First-principles data

formula, symmetry, method, result
α-PbO2-type calcium chloride, -, r2SCAN+rVV10, cell volume V 326.5 Å³; number of formula units Z 4; volume per atom 27.21 Å³
triclinic BiMn₂Cl₈, "P1̄, No. 2", r2SCAN+U+rVV10, cell volume V 296.8 Å³; number of atoms in the cell 11
hexagonal NaYbSe₂, "P6₃/mmc, No. 194", hybrid DFT (HSE06), cell volume V 200.5 Å³; number of formula units Z 2
trigonal Ca₂Cl₃Br, "P3m1, No. 156", PET-MAD-S 1.6+D3(BJ) (machine-learned potential), cell volume V 171.7 Å³; number of formula units Z 1
orthorhombic Ru₂Ni₃Al₃Si₂, "Amm2, No. 38", PET-MAD-S 1.6 (machine-learned potential), cell volume V 240.3 Å³; number of atoms in the cell 20
orthorhombic Al₃InAs₂Sb₂, "Fmm2, No. 42", DFT (LDA), cell volume V 851.9 Å³; number of formula units Z 4; volume per atom 26.62 Å³
LiMo2N3, P63/mmc, DFT (r2SCAN), cell volume V 115.0 Å³; number of atoms in the cell 12
ferroelectric orthorhombic hafnia, -, DFT-PBEsol, cell volume V 132.2 Å³; number of atoms in the cell 12; volume per atom 11.02 Å³
orthorhombic Sr₃Fe₂O₅, "Immm, No. 71", DFT-PBEsol, cell volume V 268.8 Å³; number of atoms in the cell 20; volume per atom 13.44 Å³
Bi4Ti3O12, Aea2, DFT (r2SCAN), cell volume V (76 atoms) 981.2 Å³
monoclinic antimony sulfide, "C2/m, No. 12", PET-OMat-S+D3(BJ) (machine-learned potential), cell volume V (Z = 4) 478.0 Å³
trigonal Pb₃SSeTe, "P3m1, No. 156", AM05, cell volume V (Z = 1) 175.8 Å³; volume per atom 29.30 Å³
orthorhombic NiSBr, "Pmmn, No. 59", DFT (LDA), cell volume V 113.5 Å³; number of atoms in the cell 6
cubic SrCd₃Se₄, "Pm3̄m, No. 221", PET-OMat-S (machine-learned potential), cell volume V (8 atoms) 207.0 Å³; volume per atom 25.87 Å³
trigonal In₂GaP₂As, "P3m1, No. 156", vdW-DF-C09, cell volume V (6 atoms) 151.2 Å³; volume per atom 25.20 Å³
PbSn4S5, I4/mmm, PET-MAD-S 1.6 (machine-learned potential), cell volume V (20 atoms) 503.9 Å³
Nb2VN3, Amm2, hybrid DFT (HSE06), cell volume V (Z = 2) 119.0 Å³
corundum-type Ti2O3, R-3c, DFT-PBE, "cell volume V (hexagonal axes, Z = 6) 316.5 Å³; volume per atom 10.55 Å³"
cubic MgZrRhIn, "F4̄3m, No. 216", DFT (r2SCAN), cell volume V 287.4 Å³; number of formula units Z 4
hexagonal cobalt diboride, "P6₃/mmc, No. 194", PET-MAD-S 1.6 (machine-learned potential), cell volume V 45.77 Å³; number of formula units Z 2
rhombohedral CdZn₃S₂Te₂, "R3m, No. 160", DFT (r2SCAN), cell volume V (hexagonal axes) 607.9 Å³; number of formula units Z 3
monoclinic AuTlSe₂, "C2, No. 5", WC, cell volume V 217.2 Å³; number of formula units Z 2
tetragonal KF·2H₂O, "P4mm, No. 99", r2SCAN+rVV10, cell volume V 77.68 Å³; number of formula units Z 1; volume per atom 9.710 Å³
rhombohedral GaAlPSb, "R3m, No. 160", PET-OMAD-S (machine-learned potential), cell volume V (hexagonal axes) 293.3 Å³; number of formula units Z 3
orthorhombic Fe₇Pt₄Ga, "Pmmm, No. 47", DFT (r2SCAN), cell volume V (Z = 1) 162.0 Å³; volume per atom 13.50 Å³
hexagonal NaSb, "P6₃/mmc, No. 194", DFT (r2SCAN), cell volume V (4 atoms) 146.5 Å³
Hf2TaSn, Ama2, r2SCAN+D3(BJ)+SOC, cell volume V (Z = 4) 322.5 Å³
CuZr, Pm-3m, DFT (r2SCAN), cell volume V (Z = 1) 34.49 Å³
wurtzite lithium chloride, -, DFT-PBEsol, cell volume V (Z = 2) 80.48 Å³
K2MgPb, Cmcm, r2SCAN+rVV10, cell volume V (16 atoms) 624.8 Å³
monoclinic La₆CO₅, "C2/m, No. 12", DFT (r2SCAN), cell volume V 425.1 Å³; number of atoms in the cell 24
tetragonal YZr₃, "P4/mmm, No. 123", r2SCAN+SOC, cell volume V (Z = 1) 102.1 Å³